Computed values

Zr4Ni7Ge6 (Im-3m) by r²SCAN => E_hull 60 meV atom⁻¹, crystal binding energy relative to isolated atoms 5.25 eV per atom, total DOS at the Fermi energy 0.72 per eV per atom, bare electronic specific heat coefficient γ 29.1 mJ/(mol K²), theoretical density 8.16 g cm⁻³
Ba₇Sc(BO₃)₆ (R3̄) by r²SCAN => E_hull 9 meV atom⁻¹, crystal binding energy relative to isolated atoms 6.36 eV per atom, total DOS at the Fermi energy 0.37 per eV per atom, bare electronic specific heat coefficient γ 28.2 mJ/(mol K²), theoretical density 4.69 g cm⁻³
HfMnRh₆ (P4/mmm) by r²SCAN => E_hull 19 meV atom⁻¹, crystal binding energy relative to isolated atoms 5.76 eV per atom, total DOS at the Fermi energy 0.88 per eV per atom, bare electronic specific heat coefficient γ 16.56 mJ/(mol K²), theoretical density 12.24 g cm⁻³, SOC-corrected formation energy -0.483 eV per atom
VZn₅ (Cmmm) by r²SCAN => E_hull 24 meV atom⁻¹, crystal binding energy relative to isolated atoms 2.05 eV per atom, total DOS at the Fermi energy 0.31 per eV per atom, bare electronic specific heat coefficient γ 4.32 mJ/(mol K²), theoretical density 7.45 g cm⁻³
NbMnAs (Pnma) by r²SCAN => E_hull 2 meV atom⁻¹, crystal binding energy relative to isolated atoms 4.70 eV per atom, total DOS at the Fermi energy 0.45 per eV per atom, bare electronic specific heat coefficient γ 3.21 mJ/(mol K²), theoretical density 8.20 g cm⁻³
Y₄Rh₇Si₆ (Im3̄m) by r²SCAN => E_hull 68 meV atom⁻¹, crystal binding energy relative to isolated atoms 5.95 eV per atom, total DOS at the Fermi energy 0.51 per eV per atom, bare electronic specific heat coefficient γ 20.4 mJ/(mol K²), theoretical density 7.33 g cm⁻³
LaRhPtAl₂ (P4/nmm) by r²SCAN => E_hull 21 meV atom⁻¹, crystal binding energy relative to isolated atoms 5.57 eV per atom, total DOS at the Fermi energy 0.49 per eV per atom, bare electronic specific heat coefficient γ 5.80 mJ/(mol K²), theoretical density 8.53 g cm⁻³, SOC-corrected formation energy -1.116 eV per atom
V₆O₁₁F (C2) by r²SCAN+U => E_hull 6 meV atom⁻¹, total DOS at the Fermi energy 0.21 per eV per atom, bare electronic specific heat coefficient γ 8.8 mJ/(mol K²), theoretical density 4.62 g cm⁻³
YFe₂GaC (Cmcm) by r²SCAN => E_hull 54 meV atom⁻¹, crystal binding energy relative to isolated atoms 5.08 eV per atom, total DOS at the Fermi energy 0.42 per eV per atom, bare electronic specific heat coefficient γ 4.95 mJ/(mol K²), theoretical density 6.56 g cm⁻³
ScZnGa5 (P4/mmm) by r²SCAN => E_hull 89 meV atom⁻¹, crystal binding energy relative to isolated atoms 3.02 eV per atom, total DOS at the Fermi energy 0.26 per eV per atom, bare electronic specific heat coefficient γ 4.27 mJ/(mol K²), theoretical density 6.19 g cm⁻³
Ti₅VN₆ (C2/m) by r²SCAN => E_hull 12 meV atom⁻¹, crystal binding energy relative to isolated atoms 6.57 eV per atom, total DOS at the Fermi energy 0.38 per eV per atom, bare electronic specific heat coefficient γ 10.9 mJ/(mol K²), theoretical density 5.50 g cm⁻³
Cs₂RbPa₂O₇ (I4/mmm) by r²SCAN => E_hull 31 meV atom⁻¹, crystal binding energy relative to isolated atoms 5.83 eV per atom, total DOS at the Fermi energy 0.47 per eV per atom, bare electronic specific heat coefficient γ 13.3 mJ/(mol K²), theoretical density 6.61 g cm⁻³, SOC-corrected formation energy -2.978 eV per atom
KYCu₂Sb₂ (P3̄m1) by r²SCAN+rVV10 => E_hull 3 meV atom⁻¹, crystal binding energy relative to isolated atoms 3.84 eV per atom, total DOS at the Fermi energy 0.19 per eV per atom, bare electronic specific heat coefficient γ 2.64 mJ/(mol K²), theoretical density 5.49 g cm⁻³, SOC-corrected formation energy -0.653 eV per atom
Sr₂NiZn₆ (P3̄m1) by r²SCAN => E_hull 116 meV atom⁻¹, crystal binding energy relative to isolated atoms 2.04 eV per atom, total DOS at the Fermi energy 0.44 per eV per atom, bare electronic specific heat coefficient γ 9.45 mJ/(mol K²), theoretical density 5.89 g cm⁻³
WRu₂P (P4/mmm) by r²SCAN => E_hull 124 meV atom⁻¹, crystal binding energy relative to isolated atoms 6.22 eV per atom, total DOS at the Fermi energy 0.39 per eV per atom, bare electronic specific heat coefficient γ 3.68 mJ/(mol K²), theoretical density 12.91 g cm⁻³, SOC-corrected formation energy -0.227 eV per atom
Y₃IrSn₂ (Pnma) by r²SCAN => E_hull 2 meV atom⁻¹, crystal binding energy relative to isolated atoms 5.23 eV per atom, total DOS at the Fermi energy 0.43 per eV per atom, bare electronic specific heat coefficient γ 6.06 mJ/(mol K²), theoretical density 7.36 g cm⁻³, SOC-corrected formation energy -0.891 eV per atom
CrMn₂GaC (P4/mmm) by r²SCAN => E_hull 11 meV atom⁻¹, crystal binding energy relative to isolated atoms 4.21 eV per atom, total DOS at the Fermi energy 0.38 per eV per atom, bare electronic specific heat coefficient γ 4.45 mJ/(mol K²), theoretical density 6.66 g cm⁻³
Ti2CO (R3m) by r²SCAN => E_hull 54 meV atom⁻¹, crystal binding energy relative to isolated atoms 6.86 eV per atom, total DOS at the Fermi energy 0.18 per eV per atom, bare electronic specific heat coefficient γ 1.72 mJ/(mol K²), theoretical density 5.12 g cm⁻³
Ca₆Ga₂Al (Immm) by r²SCAN => E_hull 44 meV atom⁻¹, crystal binding energy relative to isolated atoms 2.72 eV per atom, total DOS at the Fermi energy 0.74 per eV per atom, bare electronic specific heat coefficient γ 15.66 mJ/(mol K²), theoretical density 2.42 g cm⁻³
CrMnPtGa (F4̄3m) by r²SCAN => E_hull 45 meV atom⁻¹, crystal binding energy relative to isolated atoms 4.26 eV per atom, total DOS at the Fermi energy 0.74 per eV per atom, bare electronic specific heat coefficient γ 6.96 mJ/(mol K²), theoretical density 10.71 g cm⁻³, SOC-corrected formation energy -0.441 eV per atom
Mo3Re2C (P4132) by r²SCAN => E_hull 82 meV atom⁻¹, crystal binding energy relative to isolated atoms 6.59 eV per atom, total DOS at the Fermi energy 0.80 per eV per atom, bare electronic specific heat coefficient γ 11.28 mJ/(mol K²), theoretical density 13.59 g cm⁻³, SOC-corrected formation energy 0.008 eV per atom
Sc₅ZrAg₄ (P4/mmm) by r²SCAN => E_hull 17 meV atom⁻¹, crystal binding energy relative to isolated atoms 3.93 eV per atom, total DOS at the Fermi energy 0.81 per eV per atom, bare electronic specific heat coefficient γ 19.1 mJ/(mol K²), theoretical density 6.00 g cm⁻³
Hf₆WZn₅ (Cmmm) by r²SCAN => E_hull 16 meV atom⁻¹, crystal binding energy relative to isolated atoms 4.67 eV per atom, total DOS at the Fermi energy 0.63 per eV per atom, bare electronic specific heat coefficient γ 17.8 mJ/(mol K²), theoretical density 12.23 g cm⁻³, SOC-corrected formation energy -0.211 eV per atom
MnNi₁₅Sb₄ (P4/mmm) by r²SCAN => E_hull 31 meV atom⁻¹, crystal binding energy relative to isolated atoms 4.27 eV per atom, total DOS at the Fermi energy 0.69 per eV per atom, bare electronic specific heat coefficient γ 32.4 mJ/(mol K²), theoretical density 9.59 g cm⁻³, SOC-corrected formation energy -0.109 eV per atom
CaAg₂SbS₄ (I4̄m2) by r²SCAN => E_hull 70 meV atom⁻¹, crystal binding energy relative to isolated atoms 3.48 eV per atom, total DOS at the Fermi energy 0.36 per eV per atom, bare electronic specific heat coefficient γ 6.72 mJ/(mol K²), theoretical density 5.01 g cm⁻³, SOC-corrected formation energy -0.702 eV per atom
SrZnSi (C2/m) by r²SCAN => E_hull 134 meV atom⁻¹, crystal binding energy relative to isolated atoms 3.03 eV per atom, total DOS at the Fermi energy 0.14 per eV per atom, bare electronic specific heat coefficient γ 0.99 mJ/(mol K²), theoretical density 4.56 g cm⁻³; vs lab value: SrZnSi (Ni2In type, P63/mmc): density = 4.13 g/cm³ (direct density measurement)
MnAg3Au6 (P-1) by r²SCAN => E_hull 23 meV atom⁻¹, crystal binding energy relative to isolated atoms 3.36 eV per atom, total DOS at the Fermi energy 0.28 per eV per atom, bare electronic specific heat coefficient γ 6.6 mJ/(mol K²), theoretical density 15.01 g cm⁻³, SOC-corrected formation energy -0.120 eV per atom
Ti4Ru5Sn (P4/mmm) by r²SCAN => E_hull 56 meV atom⁻¹, crystal binding energy relative to isolated atoms 6.05 eV per atom, total DOS at the Fermi energy 0.15 per eV per atom, bare electronic specific heat coefficient γ 3.5 mJ/(mol K²), theoretical density 9.15 g cm⁻³, SOC-corrected formation energy -0.704 eV per atom
FeAu₂ (C2/m) by r²SCAN => E_hull 50 meV atom⁻¹, crystal binding energy relative to isolated atoms 3.79 eV per atom, total DOS at the Fermi energy 0.47 per eV per atom, bare electronic specific heat coefficient γ 3.30 mJ/(mol K²), theoretical density 15.63 g cm⁻³, SOC-corrected formation energy 0.039 eV per atom
NbFe₄Pd (F4̄3m) by r²SCAN => E_hull 52 meV atom⁻¹, crystal binding energy relative to isolated atoms 4.93 eV per atom, total DOS at the Fermi energy 0.41 per eV per atom, bare electronic specific heat coefficient γ 5.82 mJ/(mol K²), theoretical density 8.85 g cm⁻³
La₃Au₂Ge₂ (C2/m) by r²SCAN => E_hull 56 meV atom⁻¹, crystal binding energy relative to isolated atoms 4.67 eV per atom, total DOS at the Fermi energy 0.86 per eV per atom, bare electronic specific heat coefficient γ 14.14 mJ/(mol K²), theoretical density 8.58 g cm⁻³, SOC-corrected formation energy -0.918 eV per atom
Zr2TiAg (P4/mmm) by r²SCAN => E_hull 24 meV atom⁻¹, crystal binding energy relative to isolated atoms 4.78 eV per atom, total DOS at the Fermi energy 0.80 per eV per atom, bare electronic specific heat coefficient γ 7.56 mJ/(mol K²), theoretical density 6.99 g cm⁻³